Calculated properties

Formula	Space group	Method	Result
W2FeB6	P63/mmc	DFT (r2SCAN)	conventional cell volume (18 atoms) 162.5 Å³
WMoS2Se2	Cm	r2SCAN+rVV10	conventional cell volume 233.4 Å³; number of formula units Z 2